DFT results

Ge2Se3 in P-3m1; anisotropic Eliashberg theory in PBEsol; superconducting transition temperature from anisotropic Eliashberg theory: 3.6 K